Calculated properties

Compound	Symmetry	Functional	Result
Al3CuNiRhZr3	No. 174	r²SCAN	average net Bader charge per Zr atom 1.52 e; average net Bader charge per Ni atom -3.02 e; average net Bader charge per Rh atom -2.65 e; average net Bader charge per Cu atom -1.77 e; average net Bader charge per Al atom 0.96 e
AlGa	No. 2	r²SCAN	average net Bader charge per Ga atom -0.53 e; average net Bader charge per Al atom 0.53 e
C2GeNb4P	No. 187	r²SCAN	average net Bader charge per Nb atom 1.48 e; average net Bader charge per Ge atom -0.93 e; average net Bader charge per C atom -1.85 e; average net Bader charge per P atom -1.27 e
FrI3Li2	No. 115	r2SCAN+rVV10	average net Bader charge per Fr atom 0.81 e; average net Bader charge per Li atom 0.89 e; average net Bader charge per I atom -0.87 e
Be17Hf2	No. 166	r²SCAN	average net Bader charge per Hf atom 1.38 e
glaserite-type BaMgNa2O8P2	No. 164	r²SCAN	average net Bader charge per Na atom 0.90 e; average net Bader charge per Ba atom 1.65 e; average net Bader charge per Mg atom 1.79 e; average net Bader charge per P atom 3.87 e; average net Bader charge per O atom -1.62 e
CuSeTe2Y4	No. 10	r2SCAN+rVV10	average net Bader charge per Y atom 1.66 e; average net Bader charge per Cu atom -2.10 e; average net Bader charge per Te atom -1.46 e; average net Bader charge per Se atom -1.60 e
KO9PtS2	No. 2	r²SCAN	average net Bader charge per K atom 0.92 e; average net Bader charge per Pt atom 1.39 e; average net Bader charge per S atom 4.00 e; average net Bader charge per O atom -1.14 e
C9H3DyO6	P4322	r2SCAN+rVV10	average net Bader charge per Dy atom 2.32 e; average net Bader charge per H atom 0.11 e; average net Bader charge per C atom 0.57 e; average net Bader charge per O atom -1.29 e
CrGaS3	No. 15	r²SCAN	average net Bader charge per Ga atom 1.34 e; average net Bader charge per Cr atom 1.43 e; average net Bader charge per S atom -0.92 e
Al3Mg2Si2	No. 12	r²SCAN	average net Bader charge per Mg atom 1.58 e; average net Bader charge per Al atom 0.43 e; average net Bader charge per Si atom -2.24 e
AsP3S2Y6	No. 12	r²SCAN	average net Bader charge per Y atom 1.82 e; average net Bader charge per As atom -1.88 e; average net Bader charge per P atom -1.98 e; average net Bader charge per S atom -1.56 e
Y4Ru3Ga	P4/mmm	r²SCAN	average net Bader charge per Y atom 1.52 e; average net Bader charge per Ru atom -1.66 e; average net Bader charge per Ga atom -1.10 e
K3N3W	No. 63	r²SCAN	average net Bader charge per K atom 0.79 e; average net Bader charge per W atom 2.33 e; average net Bader charge per N atom -1.57 e
TaFePd6	P4/mmm	r²SCAN	average net Bader charge per Ta atom 1.63 e; average net Bader charge per Fe atom 0.81 e; average net Bader charge per Pd atom -0.41 e
CrMgO6Te	No. 163	r²SCAN	average net Bader charge per Mg atom 1.75 e; average net Bader charge per Cr atom 2.09 e; average net Bader charge per Te atom 3.42 e; average net Bader charge per O atom -1.21 e
C14H14BrNO3	No. 2	r2SCAN+rVV10	average net Bader charge per C atom 0.28 e; average net Bader charge per H atom 0.09 e; average net Bader charge per O atom -1.21 e; average net Bader charge per N atom -1.33 e; average net Bader charge per Br atom -0.21 e
AlCCrFe2	No. 123	r²SCAN	average net Bader charge per Cr atom 0.41 e; average net Bader charge per Fe atom 0.11 e; average net Bader charge per Al atom 0.94 e; average net Bader charge per C atom -1.57 e
InMgZr6	No. 200	r²SCAN	average net Bader charge per Mg atom 1.39 e; average net Bader charge per Zr atom 0.04 e; average net Bader charge per In atom -1.62 e
Ni4O9P2	No. 14	r2SCAN+U	average net Bader charge per Ni atom 1.38 e; average net Bader charge per P atom 3.87 e; average net Bader charge per O atom -1.47 e
Ca5Rh	No. 12	r²SCAN	average net Bader charge per Ca atom 0.79 e; average net Bader charge per Rh atom -3.52 e
praseodymium hexaboride	No. 221	r²SCAN	average net Bader charge per Pr atom 1.83 e; average net Bader charge per B atom -0.30 e
Al3Ca2Pd2	No. 12	r²SCAN	average net Bader charge per Ca atom 1.36 e; average net Bader charge per Pd atom -2.70 e; average net Bader charge per Al atom 0.89 e
AgGaLa6	No. 139	r²SCAN	average net Bader charge per La atom 0.48 e; average net Bader charge per Ag atom -1.36 e; average net Bader charge per Ga atom -1.52 e
BeCd3Te4	No. 121	r2SCAN+rVV10	average net Bader charge per Cd atom 0.60 e; average net Bader charge per Be atom 1.55 e; average net Bader charge per Te atom -0.84 e
Ag2Br2HgTe	No. 36	r2SCAN+rVV10	average net Bader charge per Ag atom 0.41 e; average net Bader charge per Hg atom 0.28 e; average net Bader charge per Te atom -0.04 e; average net Bader charge per Br atom -0.53 e
Bi3La2Y	No. 71	r2SCAN+rVV10	average net Bader charge per La atom 1.55 e; average net Bader charge per Y atom 1.71 e; average net Bader charge per Bi atom -1.60 e
Ag5Y4Zr	No. 123	r²SCAN	average net Bader charge per Y atom 1.58 e; average net Bader charge per Zr atom 1.23 e; average net Bader charge per Ag atom -1.51 e
C2H10As2N2O4	C2/c	r2SCAN+rVV10	average net Bader charge per C atom 0.33 e; average net Bader charge per H atom 0.33 e; average net Bader charge per As atom 1.75 e; average net Bader charge per O atom -1.26 e; average net Bader charge per N atom -1.22 e
SrCu2Ga	P63/mmc	r²SCAN	average net Bader charge per Sr atom 1.35 e; average net Bader charge per Cu atom -0.51 e; average net Bader charge per Ga atom -0.33 e
As2Ba2Cd2O	No. 194	r2SCAN+rVV10	average net Bader charge per Ba atom 1.40 e; average net Bader charge per Cd atom 0.50 e; average net Bader charge per As atom -1.22 e; average net Bader charge per O atom -1.35 e
NiO12Pu3Rb2	No. 2	r2SCAN+U	average net Bader charge per Rb atom 0.92 e; average net Bader charge per Ni atom 1.45 e; average net Bader charge per Pu atom 2.76 e; average net Bader charge per O atom -0.97 e